Calculations on Tl₂NaSbO₆ in R3 with r2SCAN yield an electron mass m* in the basal (ab) plane of 0.24 m_0 and an electron effective mass along the c axis of 0.26 m_0.
Calculations on CuMnP2S6 in C2 with r²SCAN+rVV10 shifted to the HSE06 gap yield a zero-frequency electronic refractive index of 3.57, an optical dielectric constant of 12.7, a static electronic birefringence of 2.208, a double refraction for 589 nm light of 2.293 and a direct-transition absorption onset at α = 1 × 10⁴ cm⁻¹ of 1.14 eV.
With r²SCAN + SOC, we obtain for n-type carriers in ordered inverse spinel dimagnesium titanate (remark: The electrons are so heavy that they may hop rather than move in bands, which the calculation assumes) a peak relaxation-time-normalized power factor at room temperature of 9.2 ×10¹⁰ W/(m K² s) and a peak relaxation-time-normalized power factor at 600 K of 14 ×10¹⁰ W/(m K² s).
With HSE06, we obtain for ordered Zr₀.₂₅Ti₀.₇₅Au in P4mm a calculated band gap of 0.00 eV.